Task: estimate the HSE06 hybrid DFT result for ZrBiSbO6 [P-31c, no. 163].
Answer: calculated bandgap energy 3.42 eV

Task: estimate the r2SCAN meta-GGA result for InRh4La2Sb3 [P-4m2, no. 115].
Answer: relative change in magnetic moment per unit volumetric strain, (dM/M)/(dV/V) 2.62 and bulk modulus B 121 GPa

Q: What does r2SCAN+rVV10 give for Ba7SbSe5 [Cmcm, no. 63]?
A: The number of electrons outside the atoms per formula unit is 0.17.

Task: estimate the r2SCAN meta-GGA result for the 99Ru nuclear gamma resonance (NGR) spectrum of Ru5MnSc2Si2 [P4/mbm, no. 127].
Answer: site-averaged isomer shift δIS (rel. to Ru metal) -0.27 mm/s

Task: estimate the r2SCAN-L result for alpha′-InAg3 (shear strain of +3.38% between the [001] and [110] directions) (remark: doubtful).
Answer: energy relative to the unstrained structure 0.582 meV/atom

Q: What does r2SCAN+rVV10 give for CsSrIrCl6 [P312]?
A: The E above hull is 89 meV/atom, the cohesive energy Ec is 3.80 eV atom⁻¹, the density is 3.42 g/cm³ and the formation energy E_f calculated with spin–orbit coupling (SOC) is -1.784 eV atom⁻¹.

Q: What does r2SCAN meta-GGA give for NaMn2Cr3S8 [R3m]?
A: The Mn 3d orbital occupancy per atom is 5.2, the manganese 3d band centre (filled states only, valence band top at zero) is -3.17 eV, the Cr 3d orbital occupancy per atom is 4.7, the chromium 3d band centre (filled states only, valence band top at zero) is -2.17 eV, the S 3p orbital occupancy per atom is 4.8 and the sulfur 3p band centre (filled states only, valence band top at zero) is -3.03 eV.

Q: What does r2SCAN with HSE06 band edges give for antisite Ta on the Li sublattice (TaLi) in TaLi5O5 [C2/m, no. 12] (lattice site 4i, frac. coords [0.29, 0, 0.15]) (remark: further charges may be stable)?
A: The (+4/+3) level relative to the valence band maximum is 3.23 eV, the (+4/+3) level's depth below the conduction band minimum is 2.14 eV, the (+3/+2) level relative to the valence band maximum is 4.05 eV and the (+3/+2) level's depth below the conduction band minimum is 1.32 eV.

Task: estimate the r2SCAN meta-GGA result for double perovskite strontium copper tellurate.
Answer: closest Te–O contact distance 1.92 Å, closest Cu–O contact distance 1.97 Å and closest Sr–O contact distance 2.63 Å

Q: What does r2SCAN + SOC give for RuFe2ScC [P4/mmm, no. 123]?
A: The orbital magnetic moment of iron with spins along the a axis is 0.053 Bohr magnetons.

Task: estimate the r2SCAN meta-GGA result for PdY2As2 [P63mc, no. 186].
Answer: interband contribution to ε2 at 3 eV 12 and interband contribution to ε2 at 5 eV 9.3

Q: What does HSE06 + SOC give for conduction-band electrons in RhNbGe [F-43m, no. 216]?
A: The maximum power factor divided by relaxation time at 300 K is 7.6 ×10¹⁰ W/(m K² s), the maximum power factor divided by relaxation time at 600 K is 20 ×10¹⁰ W/(m K² s) and the maximum power factor divided by relaxation time at 900 K is 37 ×10¹⁰ W/(m K² s).